Formula & Symmetry & Case & Functional & Remark & Result & measured \\
\hline
CdTi5 & P-6m2 & external pressure of 10 GPa & r²SCAN & - & lowest optical phonon at the zone centre (negative if imaginary) 50.65 cm⁻¹ & - \\
(0 1 0)-oriented LiReO4 surface & P-1 & terminated by O over LiReO (out of Li2ReO2), a half layer of O and LiO4, from the bulk band edges & r²SCAN & - & surface electron affinity 3.7 eV & - \\
Ni7Ga2Ge2 & P-6m2 & - & r²SCAN & - & interband ε2 (0.5 eV) 62; interband ε2 (0.75 eV) 51; interband ε2 (1 eV) 33; interband ε2 (1.25 eV) 29; interband ε2 (1.5 eV) 21; interband ε2 (2 eV) 12 & - \\
LiTiF5 & C2/c & point defect Ta_Ti & HSE06 & further charges may be stable & transition level above valence band (+1/0) 5.67 eV; transition level below conduction band (+1/0) 0.70 eV & - \\
SrPtIn & Pnma & - & r²SCAN & - & highest phonon frequency 160 cm-1; mean phonon frequency 99 cm-1; Debye temperature of the mean phonon frequency 190 K; widest phonon gap 0 cm-1; zero point energy 18.5 meV/atom; isochoric specific heat at 298 K 0.184 J/(g K) & - \\
Ta2VCo2Ru & C2/m & - & GGA-PBEsol & - & volume 13 Å³/atom & - \\
Zn9Se8Cl2 & P42/nmc & - & r2SCAN+rVV10 & - & formation energy -0.9 eV/atom & - \\
SrV2F12 & P-4m2 & electrons & r2SCAN + spin-orbit coupling & The electrons are so heavy that they may hop rather than move in bands, which the calculation assumes & Seebeck coefficient at 600 K (doping 1e+18 per cm³) -820 μV/K; Seebeck coefficient at 600 K (doping 1e+19 per cm³) -622 μV/K; Seebeck coefficient at 600 K (doping 1e+20 per cm³) -424 μV/K; Seebeck coefficient at 600 K (doping 1e+21 per cm³) -228 μV/K & - \\
AgSbS & Pnma & - & r2SCAN + spin-orbit coupling & The undoped crystal's own electrons and holes change the coefficient by 10 μV/K or more up to 10¹⁸ per cm³ at 300 K, up to 10¹⁹ at 600 K and up to 10²⁰ at 900 K, and the second set's often at heavier doping and lower temperature too. Those values, of which some even have their sign reversed, hang on the gap, and on giving electrons and holes the same relaxation time. r2SCAN usually makes a gap too narrow & undoped Seebeck coefficient (a, 300 K) 185 μV/K; undoped Seebeck coefficient (a, 600 K) 155 μV/K; undoped Seebeck coefficient (a, 900 K) 128 μV/K; undoped Seebeck coefficient (b, 600 K) -110 μV/K; undoped Seebeck coefficient (b, 900 K) -138 μV/K & - \\
CaAgSb & Pnma & - & r2SCAN + spin-orbit coupling & The undoped crystal's own electrons and holes change the coefficient by 10 μV/K or more up to 10¹⁸ per cm³ at 300 K, up to 10¹⁹ at 600 K and up to 10¹⁹ at 900 K, and the second set's often at heavier doping and lower temperature too. Those values hang on the gap, and on giving electrons and holes the same relaxation time. r2SCAN usually makes a gap too narrow. HSE06 gives these bands a gap of 0.33 eV & undoped conductivity over relaxation time (a, 600 K) 0.51 ×10¹⁸ per Ω m s; undoped conductivity over relaxation time (a, 900 K) 1.3 ×10¹⁸ per Ω m s; undoped conductivity over relaxation time (b, 300 K) 0.34 ×10¹⁸ per Ω m s; undoped conductivity over relaxation time (b, 600 K) 2.2 ×10¹⁸ per Ω m s; undoped conductivity over relaxation time (b, 900 K) 4.9 ×10¹⁸ per Ω m s & - \\
Zr2FeZn & P4/mmm & - & r²SCAN & - & magnetisation 0.061 T; spin polarisation at Fermi level 13 % & - \\
Li6NIBr2 & C2/m & - & r²SCAN & - & distance to the next valence band 0.00 eV & - \\
BaMgRhAl2 & P4/mmm & - & r²SCAN & - & volume 24 Å³/atom & - \\
LiAgCl4 & C2/c & - & r2SCAN+rVV10 & - & electron mass within layers 1.6 m_e; electron density of states mass 1.9 m_e; effective density of conduction states at 300 K 6.4e+19 per cm³; distance to the next conduction band 0.32 eV; hole mass 1.9 m_e; hole mass within layers 1.5 m_e & - \\
(1 1 0)-oriented MgZrPtPd surface & F-43m & slab thickness = 6.9 Å & r²SCAN & - & surface energy 1.4 J/m2 & - \\
SiO2 & P21 & external pressure of 4 GPa & GGA-PBEsol & - & lowest optical phonon at the zone centre (negative if imaginary) 56.13 cm⁻¹; mean electronic relative permittivity 2.440; long-wavelength refractive index (mean over directions) 1.562 & SiO2 (amorphous) at ambient pressure: electronic permittivity 2.25, refractive index 1.45 (infrared) \\
Ti5MoNi4 & P4/mmm & - & r²SCAN & - & electrons per atom (filled shells, Ti 3d) 2.9; band centre from the Fermi level (filled shells, Ti 3d) -2.12 eV; electrons per atom (filled shells, Mo 4d) 5.6; band centre from the Fermi level (filled shells, Mo 4d) -1.98 eV; electrons per atom (filled shells, Ni 3d) 8.8; band centre from the Fermi level (filled shells, Ni 3d) -2.63 eV & - \\
B1 AgBr & - & - & GGA-PBEsol & - & longitudinal speed of sound in a polycrystal 3.122 km/s; transverse speed of sound in a polycrystal 1.248 km/s; elastic Debye temperature 148.3 K & longitudinal speed of sound 2.9 km/s, Debye temperature 144 K \\
BaW2TeO9 & P21 & point defect Sb_Te & r2SCAN with HSE06 band edges & further charges may be stable & transition level above valence band (+1/-1) 1.72 eV; transition level below conduction band (+1/-1) 2.89 eV & - \\
Tl2HfCl2Br4 & C2/m & - & rev-vdW-DF2 & - & electron effective mass 1.33 m_e & - \\
La4GeS3 & I4/mmm & - & r2SCAN+rVV10 & - & field gradient Vzz (Ge) -2.28 ×10²¹ V/m²; field gradient's asymmetry (Ge) 0.00; quadrupole coupling size (Ge) 10.8 MHz; highest NQR line (Ge) 1.80 MHz & - \\
FeNbO4 & Pmmn & - & r2SCAN+U, with HSE06's ε∞ & - & highest vibration at Γ, with the longitudinal shift 826 cm⁻¹ & - \\
La6Ge3S14 & P3 & conduction-band electrons & r2SCAN + spin-orbit coupling & - & highest power factor over relaxation time (300 K) 6.5 ×10¹⁰ W/(m K² s); highest power factor over relaxation time (600 K) 13 ×10¹⁰ W/(m K² s); highest power factor over relaxation time (900 K) 16 ×10¹⁰ W/(m K² s) & - \\
BaPd(010)/PtIn2(110), fit 2 & - & - & r2SCAN+rVV10 & - & work of separation 1.43 J/m²; shortest distance across 2.82 Å; contact potential -2.26 eV & - \\